First-principles data

* MgTiRuIr in Imm2: WC density of states within about 0.4 eV of the Fermi energy 0.687 states/eV per atom
* As1 Ca2 Cu8 Sb3 in Amm2, No. 38: DFT (PBEsol) density of states within about 0.4 eV of the Fermi energy 0.267 states/eV per atom, mixing enthalpy with respect to P42/mnm CaCu4Sb2 and P42/mnm CaCu4As2 5.475 meV/atom
* Se3 Ti2 in R-3, No. 148, point defect Sn(Ti) (site 3 of 3), 6.25% Sn: r2SCAN meta-GGA density of states within about 0.4 eV of the Fermi energy 0.632 states/eV per atom
* Ir1 Nb1 in P4/mmm, No. 123, point defect Cd(Ir), 1 in 16: r2SCAN meta-GGA density of states within about 0.4 eV of the Fermi energy 0.715 states/eV per atom
* Hf2Al in I4/mcm: WC density of states within about 0.4 eV of the Fermi energy 1.123 states/eV per atom
* Al3 Ga1 La2 Pt4 in P-4m2, No. 115: MVS density of states within about 0.4 eV of the Fermi energy 0.671 states/eV per atom
* Mo1 Ru1 Ti2 in P4/mmm, No. 123, point defect C(i)[0], 32-atom cell: DFT (PBEsol) density of states within about 0.4 eV of the Fermi energy 0.747 states/eV per atom
* C49 TiSi2 in Cmcm: vdW-DF2 density of states within about 0.4 eV of the Fermi energy 0.290 states/eV per atom
* Hf1 In1 Mg2 in P4/mmm, No. 123: HSE12s density of states within about 0.4 eV of the Fermi energy 0.373 states/eV per atom
* NiAl7 in Fm-3m, neutral Al vacancy (next to 12 Al), 64-atom cell: r2SCAN+rVV10 (remark: doubtful) density of states within about 0.4 eV of the Fermi energy 0.438 states/eV per atom
* Cu1 I1 Mg1 P1 in Pmm2, No. 25, point defect V(P)[0], 32-atom cell: LAK density of states within about 0.4 eV of the Fermi energy 0.231 states/eV per atom
* Ge1 Sb2 Zr6 in P-62m, No. 189, P-62m order with 42% unlike pairs: HSE06 hybrid DFT density of states within about 0.4 eV of the Fermi energy 0.377 states/eV per atom
* RhPt2ZnO6 in Cmmm, N substituting for O (4-fold site), 1 in 18: DFT (PBEsol) density of states within about 0.4 eV of the Fermi energy 0.331 states/eV per atom, spin polarization near the Fermi level -20.30 %, total spin magnetic moment of the cell 2.219 μ_B, maximum site-projected spin moment 0.353 μ_B
* As1 C2 Sb1 Zr4 in P-6m2, No. 187: r2SCAN-L density of states within about 0.4 eV of the Fermi energy 0.470 states/eV per atom
* filled skutterudite LaRu4As12 in Im-3, No. 204, point defect Ir(Ru), 1 in 8: DFT (PBEsol) density of states within about 0.4 eV of the Fermi energy 0.358 states/eV per atom
* Mn1 Pd3 in P63/mmc, No. 194, point defect O(i)[0], 24-atom cell: HSE12s density of states within about 0.4 eV of the Fermi energy 0.397 states/eV per atom, spin polarization near the Fermi level -46.31 %, total spin magnetic moment of the cell 31.77 μ_B, maximum site-projected spin moment 4.548 μ_B
* Au3SbSe4 in I-42m: DFT (PBEsol) density of states within about 0.4 eV of the Fermi energy 0.462 states/eV per atom, Voigt–Reuss–Hill shear modulus 11.05 GPa, E_VRH 31.44 GPa, elastic constant C11 76.99 GPa, elastic constant C12 63.76 GPa, elastic constant C13 63.41 GPa
* Au6 Cu7 in R-3m, No. 166: r2SCAN+SOC density of states within about 0.4 eV of the Fermi energy 0.309 states/eV per atom
* N2 Ti1 W1 in P3m1, No. 156, point defect Ti(W)[0] (site 1 of 2), 32-atom cell: OFR2 density of states within about 0.4 eV of the Fermi energy 0.542 states/eV per atom
* O2 W1 in Fm-3m, No. 225: DFT-LDA density of states within about 0.4 eV of the Fermi energy 1.239 states/eV per atom
* LaRh2CoB in P2/m, Zn substituting for Co, 1 in 6: r2SCAN meta-GGA density of states within about 0.4 eV of the Fermi energy 0.351 states/eV per atom, spin polarization near the Fermi level -33.61 %, total spin magnetic moment of the cell 2.431 μ_B, maximum site-projected spin moment 1.331 μ_B
* Co10 Ge1 Si1 in Imm2, No. 44: r2SCAN meta-GGA density of states within about 0.4 eV of the Fermi energy 0.908 states/eV per atom, spin polarization near the Fermi level -70.08 %, highest phonon frequency at q = 0 for the cell used in the calculation 335.9 cm^-1, maximum site-projected spin moment 1.812 μ_B, mixing enthalpy with respect to P-62m Co5Si and P-62m Co5Ge 0.174 meV/atom
* Co2 Ni5 Pd1 in R3m, No. 160, point defect Pt(Ni) (site 2 of 5), 5% Pt: r2SCAN meta-GGA density of states within about 0.4 eV of the Fermi energy 1.062 states/eV per atom, spin polarization near the Fermi level -73.00 %, total spin magnetic moment of the cell 30.48 μ_B, maximum site-projected spin moment 1.981 μ_B
* Hg1 In4 Te3 in P2/c, No. 13: r2SCAN+SOC density of states within about 0.4 eV of the Fermi energy 0.356 states/eV per atom